Calculated properties

crystal, space group, case, functional, remark, result, experiment
Sb1 Se2, "C2/m, monoclinic", -, r2SCAN+rVV10, -, exfoliation energy normalised by in-plane area 21.4 meV Å⁻², -
Cu1 O8 P2 Zn2, "P-1, triclinic", calculated at 300 K, r²SCAN, -, lattice thermal conductivity 6.9 W/mK; κL (isotopically pure) 7.0 W/mK; phonon thermal conductivity for a grain size of 100 nm 4.3 W/mK; thermal diffusivity of the lattice 2.7 mm²/s; CV 2.53 MJ/(m³ K); heat-capacity-weighted mean anharmonic linewidth relative to frequency (%) 1.9, -
B12 Ce1 K1, "Fm-3m, cubic", -, r²SCAN, -, calculated band gap 0.00 eV, -
O2 Si1, "P21/c, monoclinic", -, HSE, -, high-frequency dielectric constant ε∞ 2.17; refractive index (RI) 1.47; birefringence 0.004; optical reflectivity at photon energies below Eg 0.037; electronic polarisability 2.87 Å³ per formula unit, "O2 Si1 (cristobalite): refractive index = 1.487 (at 589 nm); O2 Si1 (quartz (amethyst), P3121): size of the birefringence = 0.009 (single crystal); O2 Si1 (α-quartz, P3121): electronic permittivity = 2.4"
Ba1 O3 Zr1, "I4/mcm, tetragonal", "zirconium-site bismuth, substitution level 1/8", GGA-PBEsol, doubtful, total spin moment ms of the cell 0.110 μ_B; highest spin moment of any atom 0.018 μ_B, -
Mg1 Mn2 O8 P2, "C2, monoclinic", -, r2SCAN+U shifted to the HSE06 gap, -, direct absorption edge (α = 1 μm⁻¹) 5.54 eV; calculated absorption threshold measured from the band-gap energy 1.36 eV; direct absorption edge (α = 10 μm⁻¹) 7.15 eV; coefficient of direct absorption for 589 nm light 0.00 per μm; ideal solar cell efficiency for a 0.5 μm thick absorber with direct absorption only 0.0 %, -
U3Si, I4/mmm, started as Fmmm, MS-PBEl, -, calculated band gap 0.00 eV, "U3Si (I4/mcm): band gap = 0 eV (metallic, no gap)"
Mn5 Ti4 V3(120) surface, "Amm2, orthorhombic", -, r²SCAN, -, E_surf 2.33 J/m², -
KHC2O4, P21/c, -, r2SCAN+rVV10, -, energy separation ΔE to the next valence band 0.00 eV, -
Sc7Ni2Te2, Imm2, -, GGA-PBEsol, -, N(E) within ~0.4 eV of EF 0.942 states/eV per atom, -
β-YAl3, "R-3m, rhombohedral", -, r²SCAN, "metallic, and in good metals electrons carry most of the heat", "κe (Wiedemann–Franz, 300 K) 38 W/mK; Pugh's ratio B/G 1.39; speed of longitudinal sound waves 6.41 km s⁻¹; sound velocity vT (shear mode) 3.89 km s⁻¹; Debye velocity 4.29 km s⁻¹; characteristic Debye temperature Θ 476 K; minimum lattice thermal conductivity 1.1 W/mK", -
SrSc(BO3)2, R-3, -, r²SCAN, -, "plasma energy 0.80 eV; Fermi velocity vF (rms) 0.75 ×10⁵ m/s; interconnect figure of merit ρλ 65.8 ×10⁻¹⁶ Ω m²; ħω_p,min 0.45 eV; ωp,max 0.92 eV; ρ0λ along the best axis 51.1 ×10⁻¹⁶ Ω m²", -
Cu2HgSnS4, I-42m, "As substituting for Hg, 1 in 4", DFT-LDA, -, calculated gap between the highest occupied and lowest unoccupied levels 0.000 eV, -
Br1 H1 Hf1 S1, -, "hafnium-site tantalum in a sheet, substitution level 1/9", LAK, doubtful, work function Φ 4.97 eV, -
B27-TiB, -, dilute boron-site oxygen, r²SCAN, with a chemical potential of -1.79 eV for the replaced atom, heat of solution ΔH_sol from the pure element -3.26 eV, -
Fr1 P1 Ra1, "Pnma, orthorhombic", -, r2SCAN+rVV10, -, P 3p electron count per atom (filled states) 4.9; occupied P 3p band center relative to the valence band maximum -0.68 eV, -